At the HSE06 level, ordered Zr1.5Ti0.5InC (space group P3m1, no. 156) shows a unit cell volume (8 atoms) of 139.2 Å³.